1. Y2Pt2Ga [Immm]: r2SCAN meta-GGA elastic constant (C11) 198 GPa, elastic constant (C12) 91.0 GPa, elastic constant (C13) 97.9 GPa, elastic constant (C22) 230 GPa, elastic constant (C23) 69.7 GPa, elastic constant (C33) 168 GPa
2. B3CuLi3O7 [P-1, triclinic]: r2SCAN meta-GGA elastic constant (C24) -35.9 GPa, elastic constant (C25) -11.8 GPa, elastic constant (C26) 48.2 GPa, elastic constant (C34) 1.9 GPa, elastic constant (C35) 29.0 GPa, elastic constant (C36) 3.1 GPa
3. V6RhSi [Pm-3]: r2SCAN meta-GGA elastic constant (C11) 381 GPa, elastic constant (C12) 137 GPa, elastic constant (C44) 93.9 GPa
4. C6H18N2O6S2Zn [C2/c, monoclinic]: r2SCAN+rVV10 elastic constant (C46) -1.3 GPa